Q: What does r²SCAN give for Fr3La(PO4)2 (space group P-3m1, #164)?
A: The E_above_hull is 0.0 meV atom⁻¹, the volumetric mass density is 6.05 g cm⁻³ and the formation energy with SOC is -2.722 eV/atom.

Q: What does r²SCAN+rVV10 give for TiV2S4Se2 (space group P-3m1, #164) (fixed TiSn2S4Se2 cell)?
A: The lowest zone-centre optic mode frequency (negative when imaginary) is -192.4 cm-1.